Computed values

| formula | space group | system | functional | remark | result |
|---|---|---|---|---|---|
| Ga2Li4PdRu | P-4m2 | - | r²SCAN | - | colour CIELAB (L*) 84; colour CIELAB (a*) 2; colour CIELAB (b*) 4; colour CIELAB (C*) 5 |
| F4KNa3 | Cmmm | - | r²SCAN | - | energy of formation -2.90 eV per atom |
| SScTe3Tl2Y | Pm | - | WC | - | volume 29.7 Å³ per atom |
| CdPd2Ti | P4/mmm | - | HISS | - | calculated band gap 0.00 eV |
| AlAsIn3P3 | P3m1 | - | HSE | - | calculated smallest direct gap 1.408 eV; hole mass (harmonic mean over directions) 0.230 m_e |
| ClRbSe2Th | P21/m | - | r2SCAN+rVV10 | - | nearest neighbours (Th–Cl) 2.68 Å; nearest neighbours (Th–Se) 2.86 Å; nearest neighbours (Rb–Cl) 3.23 Å |
| RhRu2Ta | P4/mmm | - | r²SCAN | - | quadrupole coupling size (Ru) 14.9 MHz; highest NQR line (Ru) 4.42 MHz; field gradient Vzz (Rh) -3.36 ×10²¹ V/m²; field gradient's asymmetry (Rh) 0.00 |
| YMgNi2Ge2 | P-3m1 | - | r²SCAN | - | states at the Fermi level 0.49 per eV per atom |
| AsBr5Sr4 | C2/m | - | r2SCAN+rVV10 | - | field gradient Vzz (As) 1.59 ×10²¹ V/m²; field gradient's asymmetry (As) 0.22; quadrupole coupling size (As) 12.0 MHz; highest NQR line (As) 6.03 MHz |
| LaZn5 (10-10) grown on CaO (100), coincidence cell 2 | - | - | r2SCAN+rVV10 | this method failed a lab check: work of separation | work of separation 1.01 J/m² |
| Ni5PSn | P4/mmm | - | r²SCAN | - | states at the Fermi level per eV per atom of its element (Ni 3d) 0.63; states at the Fermi level per eV per atom of its element (Sn 5s) 0.029; states at the Fermi level per eV per atom of its element (Sn 5p) 0.46; states at the Fermi level per eV per atom of its element (P 3p) 0.32 |
| Ge2As2Se5 | P-3m1 | electrons | r2SCAN + spin-orbit coupling | The undoped crystal's own electrons and holes change the coefficient by 10 μV/K or more up to 10¹⁸ per cm³ at 600 K and up to 10¹⁹ at 900 K, and the second set's often at heavier doping and lower temperature too. Those values hang on the gap, and on giving electrons and holes the same relaxation time. r2SCAN usually makes a gap too narrow. HSE06 gives these bands a gap of 0.70 eV | highest power factor over relaxation time (with a coefficient of at least 100 microvolt per K, 300 K) 13 ×10¹⁰ W/(m K² s) |
| CdMn5Cl12 | C2/m | - | r2SCAN+U+rVV10 | - | Curie temperature 9.5 K; mean field temperature 15 K; Curie Weiss temperature 11 K; magnon bandwidth 2.7 meV |
| As4HfNi2Pd2Ti2 | Pm | - | r2SCAN + spin-orbit coupling | The undoped crystal's own electrons and holes change the coefficient by 10 μV/K or more up to 10²⁰ per cm³ at 300 K, up to 10²¹ at 600 K and up to 10²¹ at 900 K, and the second set's often at heavier doping and lower temperature too. Those values, of which some even have their sign reversed, hang on the overlap, and on giving electrons and holes the same relaxation time. r2SCAN can close a real gap. HSE06 gives these bands no gap | undoped conductivity over relaxation time (300 K) 11 ×10¹⁸ per Ω m s; undoped conductivity over relaxation time (600 K) 17 ×10¹⁸ per Ω m s; undoped conductivity over relaxation time (900 K) 21 ×10¹⁸ per Ω m s |
| F-43m CdTe(110) on P-4m2 InGaSb2(100) [zincblende (110)] | - | - | r2SCAN+rVV10 | - | work of separation 0.941 J/m²; shortest distance across 2.77 Å; interface dipole 0.0783 eV |
| antiperovskite copper palladium nitride | - | - | r²SCAN | - | electrons per atom (filled shells, Pd 4d) 9.7; band centre from the Fermi level (filled shells, Pd 4d) -2.63 eV; electrons per atom (filled shells, Cu 3d) 9.6; band centre from the Fermi level (filled shells, Cu 3d) -3.50 eV; electrons per atom (filled shells, N 2p) 4.5; band centre from the Fermi level (filled shells, N 2p) -6.24 eV |